Y$_6$InTe$_5$ (C2/m, No. 12), neutral missing Te atom (site 1 of 3), 36-atom cell, μ$_i$ = μ$_i$(pure element) by r²SCAN -> defect formation energy 4.07 eV
Li$_2$CaZrF$_8$ (I-4, No. 82) by r²SCAN shifted to the HSE06 gap -> direct absorption onset at α = 1 μm⁻¹ 8.60 eV, calculated onset energy in excess of the band gap E$_g$ 0.05 eV, direct absorption onset at α = 10 μm⁻¹ 8.98 eV, direct-transition absorption coefficient α(589 nm) 0.00 per μm, theoretical maximum power conversion efficiency of a 0.5 μm thick solar cell from direct absorption 0.0 %
KNa2Ag3P2 (R-3m) by r²SCAN -> DOS effective mass m$_d$* of the conduction band 1.3 m_e, 300 K effective density of conduction-band states N$_C$ 3.8e+19 cm^-3, energy difference between the first and second conduction bands 0.86 eV, effective mass of a hole (m*$_h$) 0.52 m_e, hole DOS mass m$_{dh}$ 0.86 m_e, effective density of states at the valence band edge at 300 K 2e+19 cm^-3
MgHf5 (P-62m) by r²SCAN -> Re ε$_r$ at 633 nm wavelength -0.78, ε″(633 nm) 21